Simulation summary

ClLaNiO6 (space group P312) / BLYP (remark: not the ground state; doubtful) / energy of formation -0.95 eV per atom
Al4Co3 (space group I4/mmm), -0.75% (001) biaxial strain / r²SCAN / density of states within about 0.2 eV of the Fermi level 0.275 states/eV per atom / spin polarisation near the Fermi level -6.80 % / largest spin moment on one atom 1.536 μB
amorphous Si70Al15Sr15 oxide / r2SCAN+rVV10 (remark: a learned potential made the glass) / Cahill-Pohl minimum thermal conductivity at 300 K 0.99 W/(m K) / Cahill-Pohl minimum thermal conductivity at high temperature 1.1 W/(m K) / longitudinal speed of sound 5.47 km/s / transverse speed of sound 3.27 km/s
CIn2NY6 (space group P4/mmm) / GGA-PBEsol / density of states within about 0.2 eV of the Fermi level 0.326 states/eV per atom
As2FSr3 (space group C2/c) / r2SCAN+rVV10 / mean Bader basin volume (Sr) 20.4 Å³ / mean Bader basin volume (As) 44.4 Å³ / mean Bader basin volume (F) 15.9 Å³
Ga3Ti3V2 (space group Immm) / r²SCAN / energy of formation -0.39 eV per atom
HgIInTe (space group P3m1), -1.6% (0001) biaxial strain / rVV10 / mean electron mass 0.11 electron masses
Bi2Pd3 (space group Ibam) / r²SCAN / electrons per atom (filled shells, Pd 4d) 9.4 / band centre from the Fermi level (filled shells, Pd 4d) -2.93 eV / electrons per atom (filled shells, Bi 6s) 1.8 / band centre from the Fermi level (filled shells, Bi 6s) -11.09 eV / electrons per atom (filled shells, Bi 6p) 3.1 / band centre from the Fermi level (filled shells, Bi 6p) -3.49 eV